Cr5V [Cmmm] by r²SCAN+rVV10 => conventional cell volume (Z = 2) 138.0 Å³, volume per atom 11.50 Å³
ReTe2 [Pa-3] by DFT (r2SCAN) => unit cell volume 282.0 Å³, number of atoms in the cell 12
Al8NiCuTi2 [P4/mmm] by EAM (force field) => cell volume 239.6 Å³, number of formula units Z 1, volume per atom 19.97 Å³
La2Zn2Cu [C2/m] by HISS => unit cell volume (20 atoms) 479.9 Å³, volume per atom 23.99 Å³
HfCa3Sr3O8 [C2/m] by DFT (r2SCAN) => unit-cell volume (30 atoms) 480.1 Å³
lithium gallate (LiGaO2) [I41/amd] by hybrid DFT (HSE06) => unit-cell volume (16 atoms) 138.2 Å³
ordered Si0.1Ge0.9 [I-4m2] by GFN1-xTB (tight binding) => unit-cell volume (20 atoms) 482.4 Å³
BeLuGe [P63/mmc] by DFT (r2SCAN) => unit-cell volume 100.6 Å³, number of formula units Z 2
WScBa2O6 [Fm-3m] by DFT (r2SCAN) => unit cell volume 548.0 Å³, number of atoms in the cell 40
GaMoO4 [I41md] by PET-OMat-S (machine-learned potential) => conventional cell volume 263.6 Å³, number of formula units Z 4
Zn3SeTe2 [C222] by Stillinger-Weber (force field) (remark: doubtful: it relaxed to a cell whose proportions differ from the given one's by over 8%) => unit cell volume 298.1 Å³, number of formula units Z 2, volume per atom 24.85 Å³
B2 ZnY by DFT (PBE) => cell volume 45.81 Å³, number of atoms in the cell 2
Ag3Te2 [P4mm] by SevenNet-0 (machine-learned potential) => volume of the unit cell (Z = 1) 127.3 Å³
ordered In0.25Al0.75P0.5As0.5 [R3m] by hybrid DFT (HSE06) => cell volume V (hexagonal axes) 549.6 Å³, number of atoms in the cell 24
Sn2Nb [Fddd] by DFT (r2SCAN) => cell volume 1081 Å³, number of atoms in the cell 48
nickel monoaluminide (NiAl) [P6/mmm] by hybrid DFT (HSE06) => cell volume (6 atoms) 82.27 Å³